compound  space group  case  functional  result
gamma-InSe  -  -  PET-OMat (a learned potential that was trained on PBE), at its own relaxed structure and not DFT's  volume 33.0 Å³/atom
stannite Cu2HgSiTe4  I-42m  Te(3d) photoemission peak, reference: NiTe2, in space group 164  DFT-r2SCAN  binding energy from the valence band top 573.01 eV; binding energy shift 0.39 eV; initial state part of the shift -0.34 eV; screening part of the shift 0.73 eV